cubic GdMg3 in Fm-3m, #225, neutral Gd vacancy, supercell size: 32 atoms | DFT (PBEsol) (remark: not the ground state) | mean outward shift of the defect site's first shell of neighbours -0.263 Å | largest shift of a host atom 0.263 Å
MgNi2Sn in P63/mmc | r2SCAN meta-GGA | nearest neighbours (Ni–Ni) 2.42 Å | nearest neighbours (Mg–Ni) 2.55 Å | nearest neighbours (Ni–Sn) 2.57 Å
tetragonal EuMnO4Sr in I4mm, #107 | r2SCAN+U | wavelength (dip in reflectance) 580 nm | reflectance (dip in reflectance) 11 %
CaCu3Ga2Ru2O12 in C2/m | r2SCAN+U | net moment 0.15 μB per atom
orthorhombic AgK2TaTe4 in Fddd, #70 | r2SCAN+rVV10 | energy above hull 0.0 meV/atom | cohesive energy 3.63 eV/atom | density 5.09 g/cm³ | formation energy with spin-orbit coupling -0.710 eV/atom
trigonal Cd2F9PdRb3 in P-3m1, #164 | r2SCAN meta-GGA | nearest neighbours (Pd–F) 2.17 Å | nearest neighbours (Cd–F) 2.20 Å | nearest neighbours (Rb–F) 3.07 Å
hexagonal Au2Ga3Mg3Rh in P-62m, #189 | r2SCAN meta-GGA | volume 16.9 Å³ per atom
Ca(H2PO2)2 in C2/c | HSE06 hybrid DFT | electronic permittivity 2.45 | refractive index 1.57 | birefringence 0.041 | reflectance below the gap 0.049 | electronic polarisability 10.5 Å³ per formula unit
film of hexagonal Na3Sb (10-10) on perovskite YCrO3 (110) | r2SCAN+rVV10 | work of separation 1.19 J/m² | shortest distance across 2.22 Å | interface dipole -1.72 eV
LuBS3 in C2/m | DFT (PBEsol) | lowest optical phonon at the zone centre (negative if imaginary) 80.82 cm⁻¹ | mean electronic relative permittivity 8.105 | long-wavelength refractive index (mean over directions) 2.847
monoclinic Ca2O6RhSb in P2_1/c, #14 | r2SCAN meta-GGA | calculated least direct gap 1.26 eV | calculated band gap with spin-orbit coupling 1.22 eV
hexagonal MoN2Ti(10-13) slab in P6_3/mmc, #194 | r2SCAN meta-GGA | surface energy 1.17 J/m²
Heusler alloy GeRu2Ti | revTPSS | calculated band gap 0.00 eV
orthorhombic ordered GaP0.75As0.25 in Amm2, #38 | DFT (PBEsol) | lowest optical phonon at the zone centre (negative if imaginary) 65.69 cm⁻¹ | mean lattice thermal conductivity at 300 K 40.53 W/(m K) | mean lattice thermal conductivity at 300 K with a single isotope of each element 41.87 W/(m K)
tetragonal CuTl5Y in P4/mmm, #123 | HSE06 hybrid DFT | calculated band gap 0.00 eV
triclinic ordered Hf0.25Zr0.75O2 in P1, #1 | r2SCAN meta-GGA (remark: without LO-TO splitting) | top optical phonon 729 cm⁻¹